Simulation summary

Q: What does SevenNet-0 (machine-learned potential) give for La3Pd4Cd4 in Immm, #71?
A: The lowest q = 0 optical phonon frequency ν_opt (minus sign if imaginary) is 37.73 cm^-1.

Task: estimate the r2SCAN result for Ba2SrZn6 in P6/mmm.
Answer: mean imaginary part of the interband dielectric function from 800 to 2500 nm 31